Simulation summary

formula & space group & method & calculated excess of the least direct gap over the band gap in TASK [eV] \\
\hline
rhombohedral yttrium orthoborate & #167 & TASK & 0.00 \\
triclinic Li$_{4}$Na$_{2}$Br$_{3}$Cl$_{3}$ & #1 & TASK & 0.00 \\
monoclinic SnS$_{2}$O$_{6}$F$_{2}$ & #14 & TASK & 0.16 \\